{"compound": "orthorhombic SrCaMgAs2", "space_group": "Cmc2_1", "method": "r²SCAN+rVV10 and r²SCAN", "band center of the strongest IR absorption [cm^-1]": 191, "absolute infrared intensity of the most intense band [km/mol]": 393, "total IR intensity [km/mol]": 1566, "highest polar LO phonon frequency [cm^-1]": 322}
{"compound": "hexagonal NiSnO2", "space_group": "P6_3/mmc", "method": "PET-OMat-S (machine-learned potential)", "remark": "not the ground state", "lowest ω_opt(Γ) (< 0 if imaginary) [cm^-1]": 19.04}
{"compound": "Pb5ZrTi4O15", "space_group": "Cmm2", "system": "N on O's site, site 8f at 0.25 0.35 0.35", "method": "r²SCAN with HSE06 band edges", "number of unpaired spins in charge state +2": 1, "number of unpaired spins in charge state +1": 0.00, "number of unpaired spins in charge state -1": 0.00}
{"compound": "orthorhombic Li2MgBr4", "space_group": "Cmmm", "system": "+1.6% [010] uniaxial strain, lateral dimensions fixed", "method": "LDA", "calculated direct band gap [eV]": 4.458}
{"compound": "tetragonal Si2C", "space_group": "I4_1/amd", "system": "(110) surface, 6.9-Å-thick slab", "method": "r2SCAN", "mean density of states in a window of roughly ±0.2 eV centred on E_F [states/eV per atom]": 0.178}
{"compound": "tetragonal Ca2Sb", "space_group": "P4/nmm", "method": "r²SCAN+rVV10", "zz component of the Sb electric-field-gradient tensor in its principal axis system [×10²¹ V/m²]": 1.49, "EFG asymmetry parameter η at the Sb site": 0.00, "unsigned quadrupole coupling constant (QCC) of Sb [MHz]": 19.6, "highest NQR transition frequency for Sb [MHz]": 5.87}
{"compound": "CrCm2O6", "space_group": "C2/c", "method": "r2SCAN", "ΔE to next VB (same spin) [eV]": 0.01}
{"compound": "monoclinic Sc4GaPS2", "space_group": "P2/m", "method": "PBEsol", "elastic Debye temperature θ_D [K]": 461.5}
{"compound": "Al4B6O15", "space_group": "R3", "system": "interstitial O", "method": "r²SCAN with HSE06 band edges", "emission FWHM at room temperature for electron capture in charge state -1 [eV]": 1.02}
{"compound": "Ac2ZrN2S2", "space_group": "I4/mmm", "method": "r2SCAN", "zz component of the N electric-field-gradient tensor in its principal axis system [×10²¹ V/m²]": -3.91, "EFG asymmetry parameter η at the N site": 0.58, "unsigned quadrupole coupling constant (QCC) of N [MHz]": 1.93, "highest NQR transition frequency for N [MHz]": 1.73, "zz component of the S electric-field-gradient tensor in its principal axis system [×10²¹ V/m²]": 0.66, "EFG asymmetry parameter η at the S site": 0.00}
{"compound": "Ca3Ga2As4", "space_group": "Pnnm", "system": "holes", "method": "HSE06+SOC", "max. power factor/τ (T = 600 K) [×10¹⁰ W/(m K² s)]": 10, "max. power factor/τ (T = 900 K) [×10¹⁰ W/(m K² s)]": 20}
{"compound": "orthorhombic MnNiIrPt", "space_group": "Pmmm", "method": "PET-OMat-S (machine-learned potential)", "remark": "without LO-TO splitting", "highest optical phonon frequency at Γ [cm^-1]": 234}
{"compound": "orthorhombic MnTi2SbO8", "space_group": "Cmmm", "system": "T/K = 600", "method": "r²SCAN+U", "frequency below which phonons contribute 50% of κ_L [cm^-1]": 112, "frequency below which phonons contribute 90% of κ_L [cm^-1]": 319}
{"compound": "GeAsPSe glass (atomic ratio Ge:As:P:Se = 16:44:7:33)", "method": "r²SCAN+rVV10", "remark": "a learned potential made the glass", "mean Born charge of As [e]": 0.34, "mean Born charge of Ge [e]": 2.12, "mean Born charge of P [e]": -0.17, "mean Born charge of Se [e]": -1.48}
{"compound": "P-6m2 NbN(10-10) on Pm-3m YMg(110), fit 3", "method": "r²SCAN+rVV10", "interface separation energy [J/m2]": 2.76, "minimum distance across the interface d_min [Å]": 2.08, "contact potential difference Φ(film) − Φ(substrate) [eV]": 1.79}
{"compound": "hexagonal ordered W0.5Mo0.5S2", "space_group": "P-6m2", "system": "Re dopant on a Mo site, at the chemical potential limit most favorable to the defect", "method": "r²SCAN+rVV10 with HSE06 band edges", "midgap formation energy [eV]": 0.79}
{"compound": "orthorhombic YInTe3", "space_group": "Ama2", "method": "r²SCAN+rVV10 and r²SCAN", "electron–LO-phonon coupling constant α_e": 0.685, "electron-polaron binding energy E_b [meV]": 15, "electron-polaron mass m_pol [m0]": 0.36, "valence-band Fröhlich constant": 0.765, "E_bind of the hole polaron [meV]": 16, "h⁺ polaron eff. mass [m0]": 0.41}
{"compound": "tetragonal Fe4CoSi", "space_group": "P4/mmm", "method": "PBEsol+DMFT at 600 K with a fixed double counting", "DMFT magnetic-ion character of the band-edge states (lesser of the two edge values, 0 if there is no gap or a broad band defines it) [%]": 0.00, "mean persistent Fe moment (DMFT) [Bohr magnetons]": 1.45}
{"compound": "trigonal Si5C", "space_group": "P3m1", "method": "RPA@r²SCAN", "formation energy per atom [eV atom⁻¹]": 0.27}
{"compound": "hexagonal Mg(0001)/monoclinic LaTaO4(100)", "method": "r²SCAN+rVV10", "minimum distance across the interface d_min [Å]": 2.04, "dipole-induced potential shift at the interface [eV]": 1.56}
{"compound": "CaAl2O4", "space_group": "P21/m", "method": "DD-r²SCANH", "calculated VBM–CBM gap [eV]": 8.74}
{"compound": "LuMnMoO4", "space_group": "Imma", "method": "r²SCAN+U", "net magnetization [μB/atom]": 0.00}
{"compound": "triclinic CaHfTi2O7", "space_group": "P-1", "system": "N dopant on an O site, lattice site 2i, frac. coords [0.07, 0.22, 0.79]", "method": "DD-RSH-CAM", "remark": "further charges may be stable", "(3+/1+) level relative to the valence band maximum [eV]": 2.62, "(3+/1+) level's depth below the conduction band minimum [eV]": 3.24, "(1+/1-) level relative to the valence band maximum [eV]": 2.75, "(1+/1-) level's depth below the conduction band minimum [eV]": 3.11}
{"compound": "skippenite (Bi2Se2Te)", "lab value": "thermal conductivity = 1.45 W/(m K) (n-type, conductivity 8.3e4 S/m), thermal conductivity = 1.45 W/(m K) (n-type)", "method": "r²SCAN+D3(BJ)", "lowest ω_opt(Γ) (< 0 if imaginary) [cm^-1]": 42.26, "lattice thermal conductivity at room temperature, averaged over x, y and z [W/m-K]": 1.671, "lattice thermal conductivity perpendicular to the c axis at room temperature [W/m-K]": 2.106, "κ_ph ∥ c at room temperature [W/m-K]": 0.801, "κ_l,avg (300 K, no isotope scattering) [W/m-K]": 1.678}